Simulation summary

According to r2SCAN, Cu3Cr9Se16 [R3m] has an energy above the convex hull of 8 meV/atom, a cohesive energy E_c of 3.72 eV/atom, a total DOS at the Fermi energy of 0.27 per eV per atom, a band-structure Sommerfeld coefficient γ_band of 17.6 mJ/(mol K²) and a ρ of 5.63 g/cm³.

At the PBEsol+DMFT level, VGe [P213] (lattice parameters set to RuGe values) shows an electronic heat capacity coefficient of 3.220 mJ/(mol K²).

At the r2SCAN level, TbRe2SiC [Cmcm] (remark: 4f levels left out) shows an energy above the convex hull of 0.0 meV/atom, a total DOS at the Fermi energy of 0.43 per eV per atom, a band-structure Sommerfeld coefficient γ_band of 5.05 mJ/(mol K²), a ρ of 12.23 g/cm³ and a formation energy with SOC of -0.541 eV/atom.

According to PBEsol+DMFT, Sc2Co3CuAu3 [Cm] has an electronic heat capacity coefficient of 68.049 mJ/(mol K²).